Calculated properties

Ra4UN4 in No. 12 was studied in r2SCAN+rVV10, where its net spin magnetic moment including spin–orbit interaction equals 0.24 μB per formula unit.
Within r²SCAN, La6Pt3Ag in No. 11 is found to have a net spin magnetic moment including spin–orbit interaction of 0.36 μB per formula unit.
Na5Np3O12 in No. 189 was studied in r2SCAN+U, where its net spin magnetic moment including spin–orbit interaction equals 0.97 μB per formula unit.
Within r²SCAN, Y8GaSn2 in No. 12 is found to have a net spin magnetic moment including spin–orbit interaction of 0.59 μB per formula unit.
Ca5Au2Bi in No. 140 was studied in r²SCAN, where its net spin magnetic moment including spin–orbit interaction equals 0.28 μB per formula unit.
Within r²SCAN, HfBe in No. 63 is found to have a net spin magnetic moment including spin–orbit interaction of 0.29 μB per formula unit.
Within r²SCAN, Sr8Rh3IrO16 in I-4 is found to have a net spin magnetic moment including spin–orbit interaction of 3.11 μB per formula unit.
Within r²SCAN, Sr8Mg2Au in No. 12 is found to have a net spin magnetic moment including spin–orbit interaction of 1.33 μB per formula unit.